DFT results

Task: estimate the r²SCAN result for CeMg2P2 (P-3m1, No. 164).
Answer: colour CIELAB (L*) 54, colour CIELAB (a*) 0.00, colour CIELAB (b*) -15 and colour CIELAB (C*) 15

Task: estimate the r²SCAN result for ScPt9Sn2 (P4/mmm, No. 123).
Answer: colour CIELAB (L*) 83, colour CIELAB (a*) -3, colour CIELAB (b*) 1 and colour CIELAB (C*) 3

Task: estimate the r²SCAN result for Sr2MgAu4Si3 (P-4m2, No. 115).
Answer: colour CIELAB (L*) 78, colour CIELAB (a*) -3, colour CIELAB (b*) 4 and colour CIELAB (C*) 5

Task: estimate the r²SCAN result for NbAu8 (I4/mmm, No. 139).
Answer: colour CIELAB (L*) 82, colour CIELAB (a*) 1, colour CIELAB (b*) 8 and colour CIELAB (C*) 9

Q: What does r²SCAN give for Zn5Ga7 (C2/m, No. 12)?
A: The colour CIELAB (L*) is 94, the colour CIELAB (a*) is -1, the colour CIELAB (b*) is -1 and the colour CIELAB (C*) is 1.

Task: estimate the r²SCAN result for Pt4Si (I4/m).
Answer: colour CIELAB (L*) 80, colour CIELAB (a*) 1, colour CIELAB (b*) 9 and colour CIELAB (C*) 9

Task: estimate the r²SCAN result for Mg5PtIn (P4/mmm, No. 123).
Answer: colour CIELAB (L*) 86, colour CIELAB (a*) 0.00, colour CIELAB (b*) 1 and colour CIELAB (C*) 1

Q: What does r²SCAN give for CaAg2Au8 (C2/m, No. 12)?
A: The colour CIELAB (L*) is 87, the colour CIELAB (a*) is 2, the colour CIELAB (b*) is 21 and the colour CIELAB (C*) is 21.

Q: What does r²SCAN give for Au4GaGe (P2/m, No. 10)?
A: The colour CIELAB (L*) is 88, the colour CIELAB (a*) is 0.00, the colour CIELAB (b*) is 3 and the colour CIELAB (C*) is 3.

Task: estimate the r²SCAN result for La2NiZn3Ga4 (P-4m2).
Answer: colour CIELAB (L*) 80, colour CIELAB (a*) -2, colour CIELAB (b*) 4 and colour CIELAB (C*) 4

Task: estimate the r²SCAN result for Mo2SbS2 (P21/m).
Answer: colour CIELAB (L*) 70, colour CIELAB (a*) 0.00, colour CIELAB (b*) -3 and colour CIELAB (C*) 3

Q: What does r²SCAN give for Pd2AgBi (Fm-3m, No. 225)?
A: The colour CIELAB (L*) is 71, the colour CIELAB (a*) is 0.00, the colour CIELAB (b*) is -10 and the colour CIELAB (C*) is 10.